Within phonons alone in r²SCAN, at 300 K, MgZn2-type Os2Tm is found to have a r2SCAN electron mean free path at 300 K of 1.6 nm.